Computed values

Q: What does r²SCAN+rVV10 with HSE06 band edges give for substitutional N on the Te site in tetragonal Cu2 Ge1 Te4 Zn1 (I4̄, tetragonal)?
A: The transition level above valence band (0/-1) is 0.02 eV and the transition level below conduction band (0/-1) is 0.53 eV.

Task: estimate the HSE06 result for substitutional Zr on the Sm site in tetragonal O5 S2 Sm2 Ti2 (I4/mmm, tetragonal) (remark: 4f levels left out).
Answer: transition level above valence band (+1/0) 1.98 eV and transition level below conduction band (+1/0) 0.00 eV

Task: estimate the HSE06 result for a vacant Ag site in kesterite Ag₂ZnGeSe₄ (site 2c at 0 0.5 0.25).
Answer: transition level above valence band (0/-1) 0.04 eV and transition level below conduction band (0/-1) 1.21 eV

Q: What does r²SCAN with HSE06 band edges give for Cl on O's site in BaAl2(P2O7)2 (P-1) (site 2i at 0.07 0.68 0.26)?
A: The transition level above valence band (+1/-1) is 4.08 eV and the transition level below conduction band (+1/-1) is 3.39 eV.

Q: What does HSE06 give for interstitial C in amorphous Y2O3 (mean over sites) (remark: this method failed its lab check; a learned potential made the glass)?
A: The transition level above valence band (+4/+3) is 3.45 eV, the transition level below conduction band (+4/+3) is 1.70 eV, the transition level above valence band (+3/+2) is 1.88 eV, the transition level below conduction band (+3/+2) is 3.28 eV, the transition level above valence band (+2/+1) is 3.75 eV and the transition level below conduction band (+2/+1) is 1.40 eV.

Task: estimate the r²SCAN+rVV10 with HSE06 band edges result for substitutional F on the Se site in monoclinic Cd3 Se1 Te2 (Cc, monoclinic).
Answer: transition level above valence band (+1/-1) 1.27 eV and transition level below conduction band (+1/-1) 0.20 eV

Q: What does r²SCAN with HSE06 band edges give for substitutional Cr on the Sn site in triclinic Ca2 O10 Si2 Sn1 Ti1 (P1̄, triclinic)?
A: The transition level above valence band (+2/+1) is 0.76 eV, the transition level below conduction band (+2/+1) is 4.29 eV, the transition level above valence band (+1/0) is 1.95 eV, the transition level below conduction band (+1/0) is 3.10 eV, the transition level above valence band (0/-1) is 2.63 eV and the transition level below conduction band (0/-1) is 2.42 eV.

Task: estimate the r²SCAN with HSE06 band edges result for substitutional Cr on the Zn site in B3 zinc(II) oxide (remark: further charges may be stable).
Answer: transition level above valence band (+2/+1) 1.73 eV and transition level below conduction band (+2/+1) 0.67 eV

Q: What does r²SCAN with HSE06 band edges give for a H interstitial defect in tetragonal silver orthosilicate (P4₂/n, tetragonal)?
A: The transition level above valence band (+1/0) is 1.56 eV, the transition level below conduction band (+1/0) is 0.29 eV, the transition level above valence band (0/-1) is 1.76 eV and the transition level below conduction band (0/-1) is 0.08 eV.

Q: What does r²SCAN with HSE06 band edges give for substitutional Nb on the Hf site in orthorhombic F5 Hf1 Rb1 (Cmce, orthorhombic)?
A: The transition level above valence band (0/-1) is 7.07 eV and the transition level below conduction band (0/-1) is 2.04 eV.

Task: estimate the DD-RSH-CAM result for a vacant O site in orthorhombic As1 Bi1 Ca2 O6 (Cmc2₁, orthorhombic) (site 8b at 0.15 0.5 0.75).
Answer: transition level above valence band (+2/0) 3.15 eV and transition level below conduction band (+2/0) 2.66 eV

Q: What does PBE0 give for As on Si's site next to a vacancy of Si in alpha-quartz SiO2 (P3221) (remark: As_Si–v_Si(-3) may not be converged; As_Si–v_Si(-5) can rearrange into a lower defect; the host may rearrange around As_Si–v_Si(-5); As_Si–v_Si(-5) may not be converged)?
A: The transition level above valence band (-3/-5) is 7.30 eV.

Q: What does r²SCAN give for As on Ge's site next to a vacancy of O in rutile GeO2 (P42/mnm)?
A: The transition level above valence band (+3/+1) is 0.55 eV and the transition level above valence band (+1/-1) is 2.65 eV.

Q: What does r²SCAN+rVV10 with HSE06 band edges give for substitutional Y on the Sr site in B1 strontium sulphide (remark: further charges may be stable)?
A: The transition level above valence band (+1/0) is 3.39 eV and the transition level below conduction band (+1/0) is 0.06 eV.

Q: What does r²SCAN+rVV10 with HSE06 band edges give for Se on P's site in BaP4Te2 (Pnma) (site 4c at 0.1 0.25 0.67) (remark: further charges may be stable)?
A: The transition level above valence band (+1/-1) is 0.98 eV and the transition level below conduction band (+1/-1) is 0.73 eV.

Task: estimate the HSE06 result for Ho on Ag's site in K2AgAs3Se6 (P21/c) (remark: further charges may be stable; 4f levels left out).
Answer: transition level above valence band (+2/0) 0.74 eV and transition level below conduction band (+2/0) 1.40 eV